According to DFT (r2SCAN), hexagonal AsCaCu [P6_3/mmc, #194] has a G of 50 GPa and a Young's modulus (Y) of 121 GPa.
According to r²SCAN+rVV10, monoclinic Cl4LiOTa [C2/m, #12] has a G of 28 GPa and a Young's modulus (Y) of 68 GPa.
According to DFT (PBE), Cu4Be3B3S10 [C2] has a G of 54 GPa and a Young's modulus (Y) of 137 GPa.
At the DFT (PBE) level, tetragonal Co2O5P [I4_1/amd, #141] shows a G of 25 GPa and a Young's modulus (Y) of 72 GPa.